* YTi3Al8 (R3m): r2SCAN volume of the unit cell (hexagonal axes) 610.5 Å³, number of atoms in the cell 36, volume per atom 16.96 Å³
* WRh2Pt (I4/mmm): r2SCAN volume of the unit cell (Z = 2) 115.8 Å³
* Ti3N (No. 167): BLYP volume of the unit cell (hexagonal axes, 24 atoms) 343.4 Å³
* Al4N2PAs (No. 160): MACE-MPA-0 (machine-learned potential) volume of the unit cell (hexagonal axes, 24 atoms) 373.4 Å³
* Cs2SnBr6 (Fm-3m): WC volume of the unit cell 1272 Å³, number of atoms in the cell 36
* TaHfYO6 (No. 2): r2SCAN volume of the unit cell (Z = 2) 206.3 Å³
* AuPdTa3 (No. 107): r2SCAN volume of the unit cell (10 atoms) 171.1 Å³
* W2MoGeSi5 (Cm): PET-OMAD-S (machine-learned potential) volume of the unit cell 244.8 Å³, number of atoms in the cell 18
* AlZnPd (No. 216): PBEsol volume of the unit cell 201.7 Å³, number of formula units Z 4, volume per atom 16.81 Å³
* GaNaTe2 (No. 140): CAM-B3LYP volume of the unit cell (16 atoms) 482.2 Å³
* SnZrHfSe6 (No. 146): BEEF-vdW volume of the unit cell (hexagonal axes) 776.8 Å³, number of atoms in the cell 27, volume per atom 28.77 Å³
* URu2Si2 (I4/mmm): LDA volume of the unit cell (Z = 2) 156.0 Å³
* Ga7Ag2Pd2 (No. 12): r2SCAN volume of the unit cell 362.8 Å³, number of formula units Z 2
* Zn2SnO4 (Pbam): r2SCAN volume of the unit cell (Z = 2) 161.6 Å³
* L12 Pt3Fe (No. 221): PBE volume of the unit cell (4 atoms) 59.56 Å³, volume per atom 14.89 Å³
* FeZr6Sb2 (No. 189): r2SCAN volume of the unit cell (9 atoms) 193.5 Å³, volume per atom 21.50 Å³
* MoCr4V4 (No. 8): r2SCAN volume of the unit cell (18 atoms) 226.2 Å³
* Cu2Sb (No. 129): r2SCAN volume of the unit cell (6 atoms) 97.08 Å³
* Re3Se4Br (No. 14): r2SCAN+rVV10 volume of the unit cell (32 atoms) 795.2 Å³
* AlTi3CN MAX phase (No. 164): r2SCAN+SOC volume of the unit cell 147.4 Å³, number of formula units Z 2, volume per atom 12.28 Å³
* K-type Eu2Si2O7: r2SCAN volume of the unit cell 531.5 Å³, number of formula units Z 4
* Hf3ZrFe8 (R3m): PET-OMat-S (machine-learned potential) volume of the unit cell (hexagonal axes, 36 atoms) 507.5 Å³
* NiFe2 (No. 63): PBE volume of the unit cell 137.7 Å³, number of atoms in the cell 12, volume per atom 11.47 Å³
* Ga2Au2ScY (No. 164): r2SCAN+SOC volume of the unit cell 116.7 Å³, number of formula units Z 1, volume per atom 19.46 Å³